Simulation summary

YPt4Ge12 [Im-3] by DFT (r2SCAN) => energy above hull 57 meV/atom, cohesive energy 4.66 eV/atom, states at Fermi level 0.52 per eV per atom, unenhanced Sommerfeld coefficient 20.9 mJ/(mol K²), density 8.99 g/cm³, formation energy with spin-orbit coupling -0.338 eV/atom
Ni4GaGe3 (nickel gallium germanide) [Pmc2_1, no. 26] by DFT (r2SCAN) => energy above hull 20 meV/atom, cohesive energy 4.41 eV/atom, states at Fermi level 0.40 per eV per atom, unenhanced Sommerfeld coefficient 7.60 mJ/(mol K²), density 8.20 g/cm³
Ba3CaIr2O9 (barium calcium iridium oxide) [P-3m1, no. 164] by DFT (r2SCAN) => energy above hull 2 meV/atom, cohesive energy 5.40 eV/atom, states at Fermi level 0.16 per eV per atom, unenhanced Sommerfeld coefficient 5.7 mJ/(mol K²), density 7.73 g/cm³, formation energy with spin-orbit coupling -2.217 eV/atom
Ba8Pt2Ag3 intermetallic [C2/m, no. 12] by DFT (r2SCAN) => energy above hull 64 meV/atom, cohesive energy 3.19 eV/atom, states at Fermi level 0.68 per eV per atom, unenhanced Sommerfeld coefficient 20.7 mJ/(mol K²), density 5.13 g/cm³, formation energy with spin-orbit coupling -0.382 eV/atom
Heusler Co2TiGe by DFT (r2SCAN) => energy above hull 0.0 meV/atom, cohesive energy 5.01 eV/atom, states at Fermi level 0.20 per eV per atom, unenhanced Sommerfeld coefficient 1.88 mJ/(mol K²), density 8.10 g/cm³
CuZrSnS4 (copper zirconium tin sulfide) [Imma, no. 74] by DFT (r2SCAN) => energy above hull 51 meV/atom, cohesive energy 4.51 eV/atom, states at Fermi level 0.30 per eV per atom, unenhanced Sommerfeld coefficient 4.90 mJ/(mol K²), density 4.51 g/cm³, formation energy with spin-orbit coupling -0.981 eV/atom
La3Au2In [P4/mmm] by DFT (r2SCAN) => energy above hull 50 meV/atom, cohesive energy 4.28 eV/atom, states at Fermi level 0.78 per eV per atom, unenhanced Sommerfeld coefficient 10.98 mJ/(mol K²), density 9.10 g/cm³, formation energy with spin-orbit coupling -0.783 eV/atom
Sc5HfAl2 intermetallic [Pbam, no. 55] by DFT (r2SCAN) => energy above hull 58 meV/atom, cohesive energy 4.44 eV/atom, states at Fermi level 0.81 per eV per atom, unenhanced Sommerfeld coefficient 15.20 mJ/(mol K²), density 4.41 g/cm³, formation energy with spin-orbit coupling -0.232 eV/atom
LuPt2Si2 [P4/nmm] by DFT (r2SCAN) => energy above hull 0.0 meV/atom, cohesive energy 6.09 eV/atom, states at Fermi level 0.45 per eV per atom, unenhanced Sommerfeld coefficient 5.35 mJ/(mol K²), density 12.33 g/cm³, formation energy with spin-orbit coupling -1.069 eV/atom
Pd5Te6 [C2/m] by DFT (r2SCAN) => energy above hull 76 meV/atom, cohesive energy 3.39 eV/atom, states at Fermi level 0.62 per eV per atom, unenhanced Sommerfeld coefficient 16.1 mJ/(mol K²), density 8.23 g/cm³, formation energy with spin-orbit coupling -0.282 eV/atom
HfCrB4 [Cmmm] by DFT (r2SCAN) => energy above hull 22 meV/atom, cohesive energy 6.46 eV/atom, states at Fermi level 0.24 per eV per atom, unenhanced Sommerfeld coefficient 3.36 mJ/(mol K²), density 8.53 g/cm³, formation energy with spin-orbit coupling -0.686 eV/atom
Sc3InO (scandium indium oxide) [Cmcm, no. 63] by DFT (r2SCAN) => energy above hull 71 meV/atom, cohesive energy 5.01 eV/atom, states at Fermi level 0.38 per eV per atom, unenhanced Sommerfeld coefficient 4.55 mJ/(mol K²), density 4.71 g/cm³
Mg4CuGa5 intermetallic [I4, no. 79] by DFT (r2SCAN) => energy above hull 100 meV/atom, cohesive energy 2.57 eV/atom, states at Fermi level 0.26 per eV per atom, unenhanced Sommerfeld coefficient 6.0 mJ/(mol K²), density 4.42 g/cm³
Zr2Co3Si5 [Ibam] by DFT (r2SCAN) => energy above hull 0.0 meV/atom, cohesive energy 5.59 eV/atom, states at Fermi level 0.27 per eV per atom, unenhanced Sommerfeld coefficient 6.4 mJ/(mol K²), density 6.11 g/cm³
ScZr2Co9 intermetallic [R-3m, no. 166] by DFT (r2SCAN) => energy above hull 54 meV/atom, cohesive energy 5.00 eV/atom, states at Fermi level 0.99 per eV per atom, unenhanced Sommerfeld coefficient 28.0 mJ/(mol K²), density 7.85 g/cm³
MgRh2Ga2 intermetallic [P4/mbm, no. 127] by DFT (r2SCAN) => energy above hull 19 meV/atom, cohesive energy 4.33 eV/atom, states at Fermi level 0.28 per eV per atom, unenhanced Sommerfeld coefficient 3.30 mJ/(mol K²), density 8.27 g/cm³
Mg2CuIn3 intermetallic [Cmcm, no. 63] by DFT (r2SCAN) => energy above hull 71 meV/atom, cohesive energy 2.47 eV/atom, states at Fermi level 0.32 per eV per atom, unenhanced Sommerfeld coefficient 4.56 mJ/(mol K²), density 5.94 g/cm³
Sc3TaPd12 intermetallic [P4/mmm, no. 123] by DFT (r2SCAN) => energy above hull 0.0 meV/atom, cohesive energy 5.12 eV/atom, states at Fermi level 0.27 per eV per atom, unenhanced Sommerfeld coefficient 10.1 mJ/(mol K²), density 10.63 g/cm³, formation energy with spin-orbit coupling -0.791 eV/atom
Sr2MnO3Br [P4/nmm] by r²SCAN+U+rVV10 => energy above hull 10 meV/atom, states at Fermi level 0.13 per eV per atom, unenhanced Sommerfeld coefficient 2.10 mJ/(mol K²), density 5.11 g/cm³
SnV2O6 (tin vanadium oxide) [C2/m, no. 12] by DFT (r2SCAN) => energy above hull 88 meV/atom, cohesive energy 5.59 eV/atom, states at Fermi level 0.19 per eV per atom, unenhanced Sommerfeld coefficient 3.96 mJ/(mol K²), density 5.24 g/cm³, formation energy with spin-orbit coupling -2.291 eV/atom
TaVB2 (tantalum vanadium boride) [Amm2, no. 38] by DFT (r2SCAN) => energy above hull 30 meV/atom, cohesive energy 7.12 eV/atom, states at Fermi level 0.25 per eV per atom, unenhanced Sommerfeld coefficient 2.36 mJ/(mol K²), density 10.35 g/cm³, formation energy with spin-orbit coupling -0.872 eV/atom
NbRuPt2 [P4/mmm] by DFT (r2SCAN) => energy above hull 18 meV/atom, cohesive energy 6.60 eV/atom, states at Fermi level 0.67 per eV per atom, unenhanced Sommerfeld coefficient 6.28 mJ/(mol K²), density 16.02 g/cm³, formation energy with spin-orbit coupling -0.577 eV/atom
Zr2CuP [Amm2] by DFT (r2SCAN) => energy above hull 6 meV/atom, cohesive energy 5.60 eV/atom, states at Fermi level 0.53 per eV per atom, unenhanced Sommerfeld coefficient 5.00 mJ/(mol K²), density 6.73 g/cm³
Sr2Pd3CuZn4 intermetallic [P-4m2, no. 115] by DFT (r2SCAN) => energy above hull 38 meV/atom, cohesive energy 3.04 eV/atom, states at Fermi level 0.36 per eV per atom, unenhanced Sommerfeld coefficient 8.5 mJ/(mol K²), density 6.97 g/cm³
Zr6Sb2P [P-62m, no. 189] by DFT (r2SCAN) => energy above hull 1 meV/atom, cohesive energy 5.64 eV/atom, states at Fermi level 0.88 per eV per atom, unenhanced Sommerfeld coefficient 18.63 mJ/(mol K²), density 7.12 g/cm³, formation energy with spin-orbit coupling -0.907 eV/atom
RhCu4Au3 intermetallic [I4/mmm, no. 139] by DFT (r2SCAN) => energy above hull 15 meV/atom, cohesive energy 3.94 eV/atom, states at Fermi level 0.34 per eV per atom, unenhanced Sommerfeld coefficient 6.40 mJ/(mol K²), density 14.04 g/cm³, formation energy with spin-orbit coupling -0.043 eV/atom
CaScCu2Ga2 intermetallic [P-3m1, no. 164] by DFT (r2SCAN) => energy above hull 0.0 meV/atom, cohesive energy 3.76 eV/atom, states at Fermi level 0.38 per eV per atom, unenhanced Sommerfeld coefficient 5.34 mJ/(mol K²), density 5.26 g/cm³
Ba2CaBiO6 (barium calcium bismuth oxide) [Fm-3m, no. 225] by DFT (r2SCAN) => energy above hull 78 meV/atom, cohesive energy 4.79 eV/atom, states at Fermi level 0.60 per eV per atom, unenhanced Sommerfeld coefficient 14.2 mJ/(mol K²), density 6.35 g/cm³, formation energy with spin-orbit coupling -2.192 eV/atom
Au8SnSb2 [P-1] by DFT (r2SCAN) => energy above hull 76 meV/atom, cohesive energy 3.21 eV/atom, states at Fermi level 0.36 per eV per atom, unenhanced Sommerfeld coefficient 9.3 mJ/(mol K²), density 13.99 g/cm³, formation energy with spin-orbit coupling 0.042 eV/atom
Ba4SbI3 [P2/c, no. 13] by r²SCAN+rVV10 => energy above hull 3 meV/atom, cohesive energy 3.65 eV/atom, states at Fermi level 0.49 per eV per atom, unenhanced Sommerfeld coefficient 9.20 mJ/(mol K²), density 5.11 g/cm³, formation energy with spin-orbit coupling -1.630 eV/atom
MgFe2 intermetallic [P6_3/mmc, no. 194] by DFT (r2SCAN) => energy above hull 149 meV/atom, cohesive energy 3.53 eV/atom, states at Fermi level 0.42 per eV per atom, unenhanced Sommerfeld coefficient 2.97 mJ/(mol K²), density 5.20 g/cm³
Ca2PdIn intermetallic [R3m, no. 160] by r²SCAN+rVV10 => energy above hull 166 meV/atom, cohesive energy 3.37 eV/atom, states at Fermi level 0.68 per eV per atom, unenhanced Sommerfeld coefficient 6.44 mJ/(mol K²), density 4.83 g/cm³